At the r²SCAN level, Ag₃Cl₂F (Cmc2₁) shows a mh* (∥ b) of 1.3 m_0, a c-axis hole effective mass of 1.5 m_0 and a m*h,a of 1.8 m_0.

According to r²SCAN, SrMg2V2O8 (I41cd) has a bulk/shear modulus ratio of 1.76, a compressional wave velocity of 6.43 km s⁻¹, a shear-wave speed cs of 3.65 km s⁻¹, a mean acoustic wave velocity of 4.06 km s⁻¹, a Debye temperature of 526 K and a minimal lattice thermal conductivity (k_min) of 1.4 W/mK.